Calculated properties

bismuth antimonide [R3m] by AM05 => cell volume V (hexagonal axes) 198.0 Å³, number of atoms in the cell 6
CdMnSe2 [R3m] by SevenNet-0+D3(BJ) (machine-learned potential) (remark: not the ground state) => cell volume V (hexagonal axes, 12 atoms) 321.1 Å³
dicalcium uranate [P21/c] by r2SCAN => cell volume V (Z = 4) 466.2 Å³, volume per atom 14.57 Å³
C15 ZrCr2 [Fd-3m] by r²SCANh => cell volume V (24 atoms) 426.0 Å³
Hf4GaSe8 [F-43m] by r2SCAN => cell volume V 1251 Å³, number of atoms in the cell 52
W2CoNi [Pmmm] by r2SCAN => cell volume V 51.83 Å³, number of atoms in the cell 4
Cd4Zn2SSe5 [P1] by r2SCAN => cell volume V 313.8 Å³, number of formula units Z 1
Pb3SnSeTe3 [P4/mmm] by r2SCAN => cell volume V 263.4 Å³, number of atoms in the cell 8
Sr4BiSbO [Cmcm] by PBEsol => cell volume V (Z = 4) 849.2 Å³
Sc4MnZn3 [P4/mmm] by r2SCAN => cell volume V (8 atoms) 149.8 Å³, volume per atom 18.72 Å³
Al5BP6 [Cm] by PET-OMat-S (machine-learned potential) => cell volume V 458.7 Å³, number of formula units Z 2
ordered InP0.25As0.75 [P-4m2] by PBEsol => cell volume V 218.7 Å³, number of atoms in the cell 8
monoclinic gallium(III) sulfide by PBE+D3(BJ) => cell volume V 427.0 Å³, number of atoms in the cell 20, volume per atom 21.35 Å³
Zr4C2SbS [P-6m2] by PBEsol => cell volume V 130.0 Å³, number of atoms in the cell 8
BaTa4C6 [P4/mmm] by r2SCAN => cell volume V 166.6 Å³, number of atoms in the cell 11
Sc2At2Cl [C2/m] by r²SCAN+rVV10 => cell volume V (20 atoms) 656.6 Å³
Ta2Co [I4/mcm] by PBEsol => cell volume V (12 atoms) 180.6 Å³
LiMnNiGe [F-43m] by PBE => cell volume V 200.0 Å³, number of atoms in the cell 16
Hf2CSe [P63/mmc] by PBEsol => cell volume V 123.5 Å³, number of atoms in the cell 8
SnGe8C [R3m] by r2SCAN => cell volume V (hexagonal axes) 655.2 Å³, number of atoms in the cell 30
In2BrCl [Pm] by HSE06 => cell volume V 130.1 Å³, number of formula units Z 1
α-gallium nitride by PBE => cell volume V 47.06 Å³, number of formula units Z 2
Ge2SeTe [Cm] by r2SCAN => cell volume V 206.7 Å³, number of formula units Z 2
Tl4RaSe7 [Pmn21] by r2SCAN => cell volume V (Z = 2) 766.3 Å³